Simulation summary

With GGA-PBEsol, we obtain for Sn5GeSi6N16 [P1] a unit cell volume of 364.5 Å³ and a number of formula units Z of 1. Calculations on tetragonal HfBaN2 [#129] with r²SCAN yield a unit cell volume (Z = 2) of 143.3 Å³. Calculations on triclinic AlFe3Ca3NaSi8O24 [#1] with r²SCAN+U yield a unit cell volume (Z = 1) of 439.2 Å³. Calculations on tetragonal Pt2LaSi2 [#139] with r²SCAN yield a unit cell volume (Z = 2) of 187.0 Å³ and a volume per atom of 18.70 Å³. With EAM (force field), we obtain for orthorhombic Mo11Co [#71] a unit cell volume of 370.2 Å³ and a number of atoms in the cell of 24. With GGA-PBEsol, we obtain for tetragonal TlZnCsF4 [#107] a unit cell volume (14 atoms) of 252.3 Å³. Calculations on orthorhombic ZnMg3O4 [#65] with MS-B86bl yield a unit cell volume of 155.1 Å³ and a number of formula units Z of 2. Calculations on orthorhombic SrO4Cl2 [#68] with HSE06+D3 yield a unit cell volume (28 atoms) of 461.5 Å³. Calculations on trigonal OsCrBa2O6 [#164] with r²SCAN+U yield a unit cell volume (Z = 1) of 144.0 Å³. Calculations on ZnFe2O3 [F222] with r²SCAN+U yield a unit cell volume (Z = 4) of 292.3 Å³. Calculations on tetragonal Co6TaAl [#123] with DFT-LDA yield a unit cell volume (8 atoms) of 86.70 Å³. With r²SCAN, we obtain for Li2SrSi [Pmmn] a unit cell volume (Z = 2) of 181.8 Å³. Calculations on tetragonal RhIr [#123] with vdW-DF yield a unit cell volume (2 atoms) of 29.65 Å³. With r²SCAN, we obtain for tetragonal In2ZnY3 [#123] a unit cell volume (Z = 1) of 150.9 Å³. With PET-MAD-S 1.6 (machine-learned potential), we obtain for rhombohedral Pb3Be2S3Se2 [#166] a unit cell volume (hexagonal axes) of 637.0 Å³ and a number of formula units Z of 3. With r²SCAN+rVV10, we obtain for rhombohedral Sn2Ge3SeTe4 [#160] a unit cell volume (hexagonal axes) of 845.4 Å³ and a number of formula units Z of 3. With PET-OMAD-S (machine-learned potential), we obtain for SnZn6SeTe6 [Cm] a unit cell volume of 752.1 Å³, a number of formula units Z of 2 and a volume per atom of 26.86 Å³. With r²SCAN+D3(BJ), we obtain for orthorhombic SbF3 [#40] a unit cell volume (16 atoms) of 254.0 Å³. With SevenNet-0 (machine-learned potential), we obtain for Sr2Y2AgAuSe2Te4 [Amm2] a unit cell volume (Z = 2) of 700.5 Å³. Calculations on orthorhombic Co2Ni2ZnO5 [#71] with r²SCAN+U yield a unit cell volume of 189.4 Å³, a number of atoms in the cell of 20 and a volume per atom of 9.470 Å³. Calculations on tetragonal Na3Ba2Se2Te2 [#139] with GGA-PBEsol yield a unit cell volume (18 atoms) of 567.3 Å³ and a volume per atom of 31.51 Å³. With PET-OMat-S (machine-learned potential), we obtain for tetragonal AlScLa2O6 [#87] a unit cell volume (Z = 2) of 245.2 Å³ and a volume per atom of 12.26 Å³. Calculations on orthorhombic CoHf2N [#63] with PET-MAD-S 1.6 (machine-learned potential) yield a unit cell volume (Z = 4) of 219.7 Å³. With vdW-DF, we obtain for beta′-ZnAu a unit cell volume of 34.46 Å³, a number of formula units Z of 1 and a volume per atom of 17.23 Å³. With GGA-PBEsol, we obtain for cubic TlCl [#221] a unit cell volume (Z = 1) of 53.21 Å³. With r²SCAN, we obtain for rhombohedral Hf4ScC3N2 [#166] a unit cell volume (hexagonal axes, Z = 3) of 363.3 Å³ and a volume per atom of 12.11 Å³. With HISS, we obtain for hexagonal AuSrAs [#187] a unit cell volume (Z = 3) of 222.2 Å³. Calculations on monoclinic ScNa2SbTe4 [#10] with GGA-PBEsol yield a unit cell volume (8 atoms) of 236.7 Å³. With r²SCAN, we obtain for InLiO [P4/mmm] a unit cell volume of 39.82 Å³ and a number of formula units Z of 1. With HISS, we obtain for NbZr2Ru4Ge2Si2 [Immm] a unit cell volume of 338.1 Å³, a number of formula units Z of 2 and a volume per atom of 15.37 Å³. With HSE, we obtain for NaCrSi2O6 [C2/c] a unit cell volume of 421.6 Å³ and a number of formula units Z of 4. With SevenNet-0 (machine-learned potential), we obtain for trigonal V2KCl6 [#162] a unit cell volume (Z = 1) of 249.6 Å³.